DFT results

Within DFT (r2SCAN), Ga8PtMg2 [P4/mmm] is found to have an energy above hull of 97 meV/atom, a cohesive energy of 3.07 eV/atom, a states at Fermi level of 0.34 per eV per atom, an unenhanced Sommerfeld coefficient of 8.8 mJ/(mol K²), a density of 6.84 g/cm³ and a formation energy with spin-orbit coupling of -0.175 eV/atom.
Within DFT (r2SCAN), ZnIr2CaSi [P4/nmm] is found to have an energy above hull of 0.0 meV/atom, a cohesive energy of 5.28 eV/atom, a states at Fermi level of 0.23 per eV per atom, an unenhanced Sommerfeld coefficient of 2.70 mJ/(mol K²), a density of 10.08 g/cm³ and a formation energy with spin-orbit coupling of -0.762 eV/atom.
Within DFT (r2SCAN), ScP [P63/mmc] is found to have an energy above hull of 57 meV/atom, a cohesive energy of 5.34 eV/atom, a states at Fermi level of 0.11 per eV per atom, an unenhanced Sommerfeld coefficient of 0.50 mJ/(mol K²) and a density of 3.29 g/cm³. In the lab, ScP (Fm-3m) shows a cohesive energy of 1062 kJ/mol (heats of formation) and a density of 3.28 g/cm³ (X-ray).
Within r²SCAN+rVV10, NiTaSe5 [Cmcm] is found to have an energy above hull of 6 meV/atom, a cohesive energy of 4.40 eV/atom, a states at Fermi level of 0.21 per eV per atom, an unenhanced Sommerfeld coefficient of 3.50 mJ/(mol K²), a density of 7.03 g/cm³ and a formation energy with spin-orbit coupling of -0.577 eV/atom.
Within DFT (r2SCAN), Ir3CoLa2Si4 [P-4m2] is found to have an energy above hull of 49 meV/atom, a cohesive energy of 6.22 eV/atom, a states at Fermi level of 0.60 per eV per atom, an unenhanced Sommerfeld coefficient of 14.2 mJ/(mol K²), a density of 9.81 g/cm³ and a formation energy with spin-orbit coupling of -0.956 eV/atom.
InRu2Ge [P4/mmm] was studied in DFT (r2SCAN), where its energy above hull equals 86 meV/atom, its cohesive energy equals 4.85 eV/atom, its states at Fermi level equals 0.37 per eV per atom, its unenhanced Sommerfeld coefficient equals 3.52 mJ/(mol K²) and its density equals 10.8 g/cm³.
Within DFT (r2SCAN), Sc7Si2Te2 [Imm2] is found to have an energy above hull of 35 meV/atom, a cohesive energy of 4.69 eV/atom, a states at Fermi level of 0.59 per eV per atom, an unenhanced Sommerfeld coefficient of 15.4 mJ/(mol K²), a density of 4.26 g/cm³ and a formation energy with spin-orbit coupling of -0.863 eV/atom.
Within DFT (r2SCAN), TiMo11 [Cmmm] is found to have an energy above hull of 0.0 meV/atom, a cohesive energy of 5.62 eV/atom, a states at Fermi level of 0.52 per eV per atom, an unenhanced Sommerfeld coefficient of 14.8 mJ/(mol K²) and a density of 9.77 g/cm³.